{"formula": "trigonal PbSi5", "sg": "P3m1", "xc": "PET-OMAD-S (machine-learned potential)", "unit-cell volume (6 atoms) [Å³]": 136.6}
{"formula": "monoclinic Ti5Sn2", "sg": "C2/m", "xc": "r2SCAN meta-GGA", "unit-cell volume [Å³]": 255.5, "number of formula units Z": 2}
{"formula": "cubic NaScRuH6", "sg": "F-43m", "xc": "r2SCAN meta-GGA", "unit-cell volume (36 atoms) [Å³]": 304.9, "volume per atom [Å³]": 8.470}
{"formula": "HfZrRh2Sb2", "sg": "R3m", "xc": "r2SCAN meta-GGA", "unit-cell volume (hexagonal axes, 18 atoms) [Å³]": 371.7}